Simulation summary

Crystal	Space group	Case	experimental value	Functional	Remark	Result
C36 HfZn2	P63/mmc	(10-11) surface, ending in HfZn2 over Zn	-	r2SCAN	-	work function 4.29 eV
sulvanite-type copper vanadium telluride	-	-	-	r2SCAN	-	formation energy -0.30 eV per atom
trigonal Sc2TiN3	P-3m1, trigonal	-	-	r2SCAN	-	shear modulus 186 GPa; Young's modulus 444 GPa
P-4m2 HgCdTe2(112) [zincblende (110)]/P-4m2 InGaSb2(112) [zincblende (110)] heterostructure, coincidence cell 4	-	-	-	r2SCAN+rVV10 with HSE06 band edges	not checked against measurements	valence offset (film less substrate) -0.48 eV; conduction offset (film less substrate) -0.16 eV
BaLaNO	Pca21	(100) surface, 7.4 Å film	-	r2SCAN	-	surface energy 0.64 J/m²
monoclinic RbHfSe2F	P2_1/m, monoclinic	-	-	r2SCAN	-	r2SCAN gap without the coupling 1.72 eV
cubic Y3SnB	Pm-3m, cubic	-	-	r2SCAN	-	elastic constant (C11) 158 GPa; elastic constant (C12) 24.4 GPa; elastic constant (C44) 50.0 GPa
15R-zinc monosulfide	-	(0001)-plane biaxial strain: +1.6%	unstrained ZnS (phase not stated): band gap = 3.6 eV (bulk)	HSE06	-	computed band gap 3.33 eV
orthorhombic Cu3SbS4	Pmn2_1, orthorhombic	Si on the Cu site (Si_Cu) (site 1 of 2), on 1 of 12 sublattice sites	-	r2SCAN	-	lattice constant a 7.693 Å; lattice constant b 6.488 Å; lattice constant c 6.308 Å; mean distance from the doped site to its 4 nearest neighbours 2.146 Å; change in volume per atom 1.695 %
tetragonal Cu2AlBSe4	I-4, tetragonal	-	-	r2SCAN+SOC	-	undoped Seebeck coefficient with scattering by density of states (900 K) -952 μV/K
orthorhombic BeBrCl	Ima2, orthorhombic	-	-	r2SCAN+rVV10	-	electron mass (along a) 0.53 m_e; electron mass (along c) 0.61 m_e; electron mass (along b) 0.74 m_e
monoclinic SrCoNbO5	C2/c, monoclinic	-	-	r2SCAN+U	-	Neel temperature 48 K; mean field temperature 74 K; Curie Weiss temperature -82 K; magnon bandwidth 9.6 meV; fastest magnon speed 5.2 km/s; slowest magnon speed 2.2 km/s
monoclinic sodium beryllate	P2_1/c, monoclinic	-	-	HSE06	-	computed band gap 4.48 eV
triclinic C6H12CaO14P2	P-1, triclinic	-	-	r2SCAN+rVV10 shifted to the HSE06 gap	-	onset of direct absorption at 1 per μm 4.80 eV; computed onset above band gap 0.06 eV; onset of direct absorption at 10 per μm 4.84 eV; direct absorption at 589 nm 0.00 per μm; efficiency of an ideal solar cell 0.5 μm thick by direct absorption 0.0 %
orthorhombic Mg2PbSnSe4	Pmm2, orthorhombic	-	-	WC	-	computed smallest direct gap 1.060 eV
CaNiRhO4	C2/c	-	-	r2SCAN+U	-	mean Bader charge (Ca) 1.59 e; mean Bader charge (Ni) 1.30 e; mean Bader charge (Rh) 1.54 e; mean Bader charge (O) -1.11 e